* Ca3Si2O7 (Ima2): r2SCAN shifted to the HSE06 gap RI (long-wavelength limit) 1.65, optical dielectric constant 2.73, n(589 nm) 1.67, long-wavelength birefringence 0.001, double refraction for 589 nm light 0.001, Abbe number (νd) 64 [experiment: refractive index = 1.65 (kilchoanite, at 589 nm, greatest principal value); Ca3Si2O7 (rankinite, P21/c): size of the birefringence = 0.009 (single crystal, at 589 nm)]
* orthorhombic Pb3TcO6 (Cmc2_1): r2SCAN+rVV10 shifted to the HSE06 gap RI (long-wavelength limit) 2.31, optical dielectric constant 5.32, n(589 nm) 2.58, long-wavelength birefringence 0.048, double refraction for 589 nm light 0.282, photon energy hν at the 1 per micron onset of direct absorption 1.68 eV
* orthorhombic Bi2SiO5 (Pnma): r2SCAN shifted to the HSE06 gap+SOC RI (long-wavelength limit) 2.17, optical dielectric constant 4.69, n(589 nm) 2.24, long-wavelength birefringence 0.117, double refraction for 589 nm light 0.139, Abbe number (νd) 20
* Ag8Cr3O12I2 (P63/m): r2SCAN shifted to the HSE06 gap RI (long-wavelength limit) 2.48, optical dielectric constant 6.17, n(589 nm) 2.74, long-wavelength birefringence 0.053, double refraction for 589 nm light 0.065, photon energy hν at the 1 per micron onset of direct absorption 2.61 eV